First-principles data

KNa5(O2)3 (Amm2) / HSE06, on the structure from r2SCAN, of the electrons alone, at long wavelengths / birefringence in HSE06 0.159 / refractive index in HSE06 1.521
MgSr3GeN4 (Pnna, no. 52) / r²SCAN / elastic constant (C44) 27.6 GPa / elastic constant (C55) 42.4 GPa / elastic constant (C66) 41.3 GPa
zinc-blende GaP, Ge interstitial migration, charge state +2 / HSE / migration barrier (in all three dimensions) 1.32 eV
Sn2Ba3P4 (C2/c, no. 15) / r2SCAN+rVV10 shifted to the HSE06 gap / refractive index at 589 nm (at 7° from c) 3.22 / refractive index at 589 nm (along b) 2.91 / refractive index at 589 nm (nearly perpendicular to the bc plane) 3.47
NiMgP2O7 (C2, no. 5) / r2SCAN+U / shear modulus 68.2 GPa / Young's modulus 176 GPa / Poisson ratio 0.29 / density 3.66 g/cm³ / hydrostatic bulk modulus 138 GPa / universal anisotropy index 0.83
AlAg2Ba (R-3m, no. 166) / vdW-DF3-opt2 / volume 26 Å³ per atom
Rh3CaO6 (P21/m, no. 11) / r²SCAN / volume 11 Å³ per atom
Hf3Ti2N5 (I4/mmm) / PET-OMAD-S (machine-learned potential) / volume 11 Å³ per atom